DFT results

Calculations on Cu3Al (Pmmn) with r2SCAN yield an elastic constant (C44) of 37.9 GPa, an elastic constant (C55) of 60.2 GPa and an elastic constant (C66) of 54.2 GPa.
Calculations on the AlP(100) (F4̄3m)/CdCN₂(011̄2) (R3̄m) interface with r²SCAN+rVV10 with HSE06 band edges yield a valence offset (film less substrate) of 0.81 eV and a conduction offset (film less substrate) of -0.53 eV.
With r2SCAN, we obtain for NaCdAsO₄ (Pnma, No. 62) a distance to the next valence band of 0.00 eV.
Calculations on electrons in Zn2TiO4 (Fd-3m) with r²SCAN with spin–orbit coupling yield a Seebeck coefficient at 900 K (doping 1e+18 per cm³) of -895 μV/K, a Seebeck coefficient at 900 K (doping 1e+19 per cm³) of -697 μV/K, a Seebeck coefficient at 900 K (doping 1e+20 per cm³) of -498 μV/K and a Seebeck coefficient at 900 K (doping 1e+21 per cm³) of -299 μV/K.
Calculations on Mg₂Sc₂Cu (I4/mmm, No. 139) with HSE06 yield a formation energy of -0.15 eV per atom.
With r2SCAN, we obtain for Tb₃CoGaS₇ (P6₃, No. 173) (remark: 4f levels left out) an energy above hull of 24 meV/atom, a density of 5.59 g/cm³ and a net moment without 4f moments of 0.00 μB per formula unit.
With HSE06, we obtain for the (001) face of CoGa₂S₄ (I4̄, No. 82) (half a layer of Ga termination above 2 S, from the bulk band edges) a surface electron affinity of 3.81 eV.
With r²SCAN+rVV10, we obtain for C₄H₁₂CuN₁₀O₂ (P2₁/c, No. 14) an elastic constant (C11) of 27.8 GPa, an elastic constant (C12) of 11.7 GPa, an elastic constant (C13) of 11.7 GPa, an elastic constant (C22) of 33.7 GPa, an elastic constant (C23) of 26.9 GPa and an elastic constant (C33) of 57.8 GPa.
Calculations on In(101) on Ni2B(101) (CuAl2 structure) with r²SCAN+rVV10 yield a spacing of 1.69 Å.
With Boltzmann equation in r²SCAN+rVV10, we obtain for Zr₃Te₂S₄ (P3m1, No. 156) (remark: without scattering by electrons) a ratio of the lattice thermal conductivity in r2SCAN with dispersion forces at 300 K in the best direction to that in the worst of 13.7, a lattice thermal conductivity in its worst direction at 300 K by the Boltzmann equation in r2SCAN of 0.83 W/(m K) and a mean lattice thermal conductivity at 300 K by the Boltzmann equation in r2SCAN of 7.82 W/(m K).
Calculations on Pb2O3 (Cmcm) with r²SCAN+rVV10 yield an elastic constant (C11) of 232 GPa, an elastic constant (C12) of 43.9 GPa, an elastic constant (C13) of 46.0 GPa, an elastic constant (C22) of 110 GPa, an elastic constant (C23) of 59.8 GPa and an elastic constant (C33) of 143 GPa.
Calculations on Y6Sb2AsTe3 (C2/m) with r²SCAN+rVV10 yield a colour CIELAB (L*) of 60, a colour CIELAB (a*) of -3, a colour CIELAB (b*) of -7 and a colour CIELAB (C*) of 7.
With r2SCAN, we obtain for the (213̄0) face of hexagonal PdTe a surface energy of 0.51 J/m².
Calculations on SrCaO2 (I41/amd) with r2SCAN yield a shear modulus of 68.0 GPa, a Young's modulus of 167 GPa, a Poisson ratio of 0.23, a density of 4.27 g/cm³, a hydrostatic bulk modulus of 104 GPa and a universal anisotropy index of 0.03.
Calculations on C₁₀H₁₈Br₂N₄S₂Sn (P1̄, No. 2) (at 3 GPa) with vdW-DF2 yield a computed band gap of 3.39 eV.
With r2SCAN, we obtain for Fe2NiIr (Pmmm) a reflectance (450 nm) of 65 %, a reflectance (550 nm) of 67 %, a reflectance (633 nm) of 66 % and a reflectance (650 nm) of 65 %.
Calculations on Ni8AlP2 (Immm) with r2SCAN yield a resistivity times mean free path along worst axis of 19.2 ×10⁻¹⁶ Ω m².
With r²SCAN+rVV10, we obtain for C₁₄H₁₂O₆S₃ (C2/c, No. 15) an energy above hull of 260 meV/atom, a cohesive energy of 4.93 eV/atom and a density of 1.71 g/cm³.
Calculations on Na2PdH4 (I4/mmm) with r2SCAN yield a volume of 12.9 Å³ per atom.
With r²SCAN+U, we obtain for FeScRuO5 (Pmc21) (remark: the magnetic order is undecided) a largest atomic moment of 3.84 μB, a magnetisation of 0.00 T and a lead of parallel spins over the best other order of -75 meV per magnetic atom.
Calculations on Ta2VB4 (Immm) with r2SCAN yield a nearest neighbours (B–B) of 1.70 Å, a nearest neighbours (Ta–B) of 2.33 Å and a nearest neighbours (V–B) of 2.39 Å.
Calculations on YCu₃O₃ (P2/c, No. 13) with r2SCAN yield a volume of 13.6 Å³ per atom.
Calculations on T2-MgAl2C2 (P-3m1) with r2SCAN yield a mean Bader charge (Mg) of 1.69 e, a mean Bader charge (Al) of 2.35 e and a mean Bader charge (C) of -3.20 e.
Calculations on Sr7Sn3O2 (Cmmm) with r2SCAN yield a nearest neighbours (Sr–O) of 2.53 Å and a nearest neighbours (Sr–Sn) of 3.48 Å.
With r2SCAN, we obtain for the (100) face of BaAg₃Al₂ (Cmcm, No. 63) (AgAl termination above AgAl) a work function of 4.47 eV.
With r2SCAN, we obtain for K₂CdSnBi₂ (P3m1, No. 156) a computed band gap of 0.00 eV.
With r²SCAN+rVV10, we obtain for CdSnAs₂(101) (I4̄2d) covered by AgGaTe₂(101) (I4̄2d), lattice match 2 a work of separation of 0.65 J/m², a shortest distance across of 2.41 Å and an interface dipole of -0.10 eV.
With PBEsol, we obtain for Mo2GaC MAX phase (P63/mmc) (-0.75% uniaxial strain along [11-20]) a density of states within about 0.2 eV of the Fermi level of 0.562 states/eV per atom, an energy relative to the unstrained cell of 0.538 meV/atom and a uniaxial stress, positive in tension of -1.599 GPa.
With r2SCAN, we obtain for ScMgCu₄Sn₂ (P4/mmm, No. 123) an absorption of a small sphere in water (400 to 700 nm) of 12 μm²/μm³ and an absorption of a small sphere in water (700 to 1350 nm) of 3.6 μm²/μm³.
With r2SCAN, we obtain for the (100) face of SrTm₂O₄ (Pnma, No. 62) (half a layer of Sr termination above O, O, Tm₂O, O, O, Tm₂O, O, O, 2 Sr and O) (remark: 4f levels left out) a computed gap at face of 2.97 eV.
Calculations on Cs₂AsTe₃ (P2₁/c, No. 14) with r²SCAN+rVV10 yield an electrons per atom (filled shells, Cs 5p) of 6.0, a band centre from the valence band top (filled shells, Cs 5p) of -8.68 eV, an electrons per atom (filled shells, As 4s) of 1.8, a band centre from the valence band top (filled shells, As 4s) of -10.73 eV, an electrons per atom (filled shells, As 4p) of 3.2 and a band centre from the valence band top (filled shells, As 4p) of -3.49 eV.
With r2SCAN, we obtain for Cs₂RaAm₂O₇ (I4/mmm, No. 139) an electrons per atom (filled shells, Cs 5p) of 5.9, a band centre from the valence band top (filled shells, Cs 5p) of -7.41 eV, an electrons per atom (filled shells, Am 6d) of 1.6, a band centre from the valence band top (filled shells, Am 6d) of -3.25 eV, an electrons per atom (filled shells, Am 5f) of 5.8 and a band centre from the valence band top (filled shells, Am 5f) of -1.35 eV.